DFT results

BiLaNa2Te4 (C2) / r2SCAN+rVV10 / unit cell volume: 535.5 Å³ / number of atoms in the cell: 16 / volume per atom: 33.47 Å³
β-zirconium monosilicide / PET-OMat-S (machine-learned potential) / cell volume (8 atoms): 141.7 Å³
CrMo2N4Ti (P-3m1) / MACE-MPA-0 (machine-learned potential) / unit cell volume: 77.05 Å³ / number of atoms in the cell: 8
Rb2In3 (I4/mmm) / r2SCAN meta-GGA / cell volume (Z = 4): 762.0 Å³ / volume per atom: 38.10 Å³
Pd15PtIn4 (P4/mmm) / r2SCAN meta-GGA / unit-cell volume: 315.4 Å³ / number of formula units Z: 1
Fe2TaSi (Fm-3m) / r2SCAN meta-GGA / cell volume: 198.6 Å³ / number of formula units Z: 4
Cu2Li (P-3m1) / DFT (PBEsol) / unit cell volume (Z = 1): 35.31 Å³ / volume per atom: 11.77 Å³
C4Fe4LaY3 (I4mm) / r2SCAN meta-GGA / unit cell volume (24 atoms): 367.5 Å³
Bi2CdMn (P4/nmm) / DFT (PBEsol) (remark: not the ground state) / volume of the unit cell (Z = 2): 191.1 Å³
B2Mg5 (P-6m2) / r2SCAN meta-GGA / unit cell volume (77 atoms): 1287 Å³ / volume per atom: 16.72 Å³
AlAs2Ga (Cm) / PET-MAD-S 1.6 (machine-learned potential) / cell volume V: 183.1 Å³ / number of atoms in the cell: 8 / volume per atom: 22.89 Å³
Ag2F7MnV (Imma) / PBE+U / conventional cell volume: 653.0 Å³ / number of formula units Z: 4